DFT-PBEsol gives NiPdIn4 in P4/mmm a unit cell volume of 121.8 Å³ and a number of atoms in the cell of 6. r2SCAN+D3(BJ)-ATM gives MgHg4STe4 in I-4m2 a unit cell volume of 653.0 Å³ and a number of formula units Z of 2. DFT-PBEsol gives PbSnSSe in R3m a unit cell volume (hexagonal axes) of 311.7 Å³ and a number of atoms in the cell of 12. PET-OMat-S (machine-learned potential) predicts that orthorhombic Mg3IrCu in Cmcm, #63 has a unit cell volume (20 atoms) of 331.7 Å³. PET-OMAD-S (machine-learned potential) gives cubic Mg3HgTe4 in P-43m, #215 a unit cell volume of 269.0 Å³ and a number of atoms in the cell of 8. DFT-r2SCAN gives rhombohedral V2AlB5 in R-3m, #166 a unit cell volume (hexagonal axes, 48 atoms) of 407.0 Å³. PET-OMat-S (machine-learned potential) gives MoWP2O10 in P4mm a unit cell volume of 169.2 Å³ and a number of formula units Z of 1. DFT-PBEsol predicts that B2 ScAg in Pm-3m, #221 has a unit cell volume (Z = 1) of 38.71 Å³. DFT-PBEsol gives hexagonal V6CuTeSe in P-6, #174 a unit cell volume of 128.4 Å³, a number of formula units Z of 1 and a volume per atom of 14.27 Å³. DFT-r2SCAN gives cubic Nb12GaGe2Te in Fm-3, #202 a unit cell volume of 1115 Å³ and a number of formula units Z of 4. DFT-r2SCAN predicts that MoSi in Cmcm has a unit cell volume of 112.2 Å³ and a number of atoms in the cell of 8. DFT-PBE predicts that cubic Mo2Ni in Fm-3m, #225 has a unit cell volume of 189.1 Å³ and a number of formula units Z of 4.